{"compound": "orthorhombic La2OSe2", "space_group": "Pnma", "method": "r2SCAN+rVV10", "electrons per atom (filled shells, Se 4p)": 4.6, "band centre from the valence band top (filled shells, Se 4p) [eV]": -1.51}
{"compound": "monoclinic La2PdGe2", "space_group": "C2/m", "method": "PET-OMAD-S (machine-learned potential)", "lowest optical phonon at the zone centre (negative if imaginary) [cm⁻¹]": 49.26}
{"compound": "orthorhombic TiO(SeO4)", "space_group": "Pnma", "method": "r²SCAN", "mean electron mass [electron masses]": 1.20}
{"compound": "hexagonal SmCuPb", "space_group": "P63mc", "system": "electrons", "method": "HSE06", "highest power factor over relaxation time (300 K) [×10¹⁰ W/(m K² s)]": 2.3, "highest power factor over relaxation time (600 K) [×10¹⁰ W/(m K² s)]": 8.2, "highest power factor over relaxation time (900 K) [×10¹⁰ W/(m K² s)]": 15}
{"compound": "Ba2PdAu3Ga4", "space_group": "P-4m2", "method": "r²SCAN", "elastic constant (C11) [GPa]": 112, "elastic constant (C12) [GPa]": 41.7, "elastic constant (C13) [GPa]": 58.8, "elastic constant (C33) [GPa]": 84.6, "elastic constant (C44) [GPa]": 23.4, "elastic constant (C66) [GPa]": 9.7}
{"compound": "Na4Zn3V3O12Cl", "space_group": "P-43n", "method": "r²SCAN", "bulk modulus [GPa]": 43}
{"compound": "ScZr4Ru", "space_group": "C2/m", "method": "r²SCAN", "elastic constant (C46) [GPa]": -11.1}
{"compound": "Na4Tm3ScTe8", "space_group": "R-3m", "method": "r2SCAN+rVV10", "volume [Å³ per atom]": 30}
{"compound": "Y4AgBiS8", "space_group": "R3m", "method": "r2SCAN+rVV10", "distance to the next valence band [eV]": 0.29}
{"compound": "Tl3SbBr6", "space_group": "P21/c", "method": "r2SCAN+rVV10", "volume [Å³ per atom]": 34}
{"compound": "rhombohedral CdZnSe2", "space_group": "R3m", "system": "zinc-site lithium", "method": "HSE06", "transition level above valence band (0/-1) [eV]": 0.09, "transition level below conduction band (0/-1) [eV]": 1.64}
{"compound": "rhombohedral YScIn2O6", "space_group": "R3", "method": "r²SCAN", "highest polar longitudinal frequency [cm-1]": 641}
{"compound": "LaCeH2Se2", "space_group": "P-6m2", "method": "r²SCAN", "electron mass (in the ab plane) [m_e]": 1.6, "electron mass (along c) [m_e]": 1.1}
{"compound": "tetragonal Zr4Tc", "space_group": "I4/m", "system": "spin-orbit: if heavy", "method": "anisotropic Eliashberg theory in r2SCAN", "superconducting temperature by anisotropic Eliashberg theory in r2SCAN, with any correction for spin-orbit coupling [K]": 4.5}
{"compound": "orthorhombic Sr4AlTaO8", "space_group": "Cmmm", "method": "r²SCAN", "nearest neighbours (Al–O) [Å]": 1.91, "nearest neighbours (Ta–O) [Å]": 1.96, "nearest neighbours (Sr–O) [Å]": 2.46}
{"compound": "orthorhombic Sr2MgSb2", "space_group": "Cmc21", "system": "magnesium vacancy", "method": "r2SCAN+rVV10 with HSE06 band edges", "unpaired electrons (charge +1)": 1, "unpaired electrons (charge -1)": 1, "unpaired electrons (charge -2)": 0.00}